Computed values

Zr2NbMn9 (space group R-3m)
functional: DFT-r2SCAN
log moment slope with log volume: 1.26
hydrostatic bulk modulus: 82.8 GPa

Y4SbTe3 (space group Pm-3m)
functional: r²SCAN+rVV10
remark: metallic, and in good metals electrons carry most of the heat
electronic thermal conductivity by Wiedemann Franz at 300 K (r2SCAN): 21 W/(m K)
bulk over shear modulus: 2.06
longitudinal sound speed: 4.29 km/s
transverse sound speed: 2.33 km/s
mean sound speed: 2.60 km/s
Debye temperature: 252 K
minimum lattice thermal conductivity: 0.53 W/(m K)

Ag5Al6 (space group C2/m), substitutional cadmium on the aluminum site (next to 2 Ag and 10 Al), 1 out of 18
functional: SG4
remark: doubtful: it includes the strain energy of another functional's geometry
substitution energy: 0.54 eV

AlB2-type BaGa2
functional: DFT-r2SCAN
states at the Fermi level: 0.61 per eV per atom

Cs2Ce2SnSe6 (space group C2/m)
functional: r²SCAN+rVV10
electron density of states mass: 26 m_e
effective density of conduction states at 300 K: 3.4e+21 per cm³
distance to the next conduction band: 0.00 eV
hole mass: 5.4 m_e
hole density of states mass: 7.8 m_e
effective density of valence states at 300 K: 5.5e+20 per cm³

AuCrS2(01-12) slab (space group R-3m), outermost layer S, subsurface AuCr, from the bulk band edges
functional: DFT-r2SCAN
surface electron affinity: 4.59 eV

Nb14WIr (space group Cmmm)
functional: DFT-r2SCAN
nearest neighbours (Nb–W): 2.76 Å
nearest neighbours (Nb–Ir): 2.77 Å
nearest neighbours (Nb–Nb): 2.81 Å

Hf3S2SeTe3 (space group P31m), 2D sheet, 1L nanosheet
functional: HSE06+D3(BJ)
remark: doubtful: this k-mesh is coarse for a metal
surface electron affinity: 4.55 eV

CsPbInBr6 (space group P312)
functional: r²SCAN+rVV10
energy of formation: -1.23 eV per atom

Cu2CdHfSe4 (space group Fmm2)
functional: SevenNet-0 (machine-learned potential)
volume: 25.2 Å³ per atom

perovskite SrCrO3
functional: PBEsol+DMFT at 600 K
magnetic ions' share of the states at the poorer edge of the gap by DMFT, taken as 0 if there is no gap or a wide band sets it: 0.00 %

Rb3HfF7 (space group Cm)
functional: DFT-r2SCAN
hole mass (along b): 24 m_e
hole mass (at 9° from a): 25 m_e

Ba2Cu3RhF12 (space group R-3m)
functional: r²SCAN+U
electrons per atom (filled shells, Ba 5p): 6.0
band centre from the Fermi level (filled shells, Ba 5p): -12.30 eV
electrons per atom (filled shells, Cu 3d): 9.4
band centre from the Fermi level (filled shells, Cu 3d): -4.46 eV
electrons per atom (filled shells, Rh 4d): 7.1
band centre from the Fermi level (filled shells, Rh 4d): -2.81 eV

CaPdF6 (space group Fm-3m)
functional: DFT-PBEsol
bulk modulus: 59 GPa

Rb2ThPuSe4 (space group P2/m)
functional: r²SCAN+rVV10
mean Bader basin volume (Rb): 28.6 Å³
mean Bader basin volume (Th): 23.0 Å³
mean Bader basin volume (Pu): 23.3 Å³
mean Bader basin volume (Se): 38.2 Å³

Au8Zn2Al (space group C2/m)
functional: DFT-r2SCAN
unscreened plasma energy of free electrons: 6.69 eV
least unscreened plasma energy over polarisations: 6.11 eV
plasmonic quality −ε1/ε2 at 633 nm: 1.1
sunlight absorbed by an opaque piece: 24 %
daylight through a 10 nm film: 30 %
width of hyperbolic range: 0.00 eV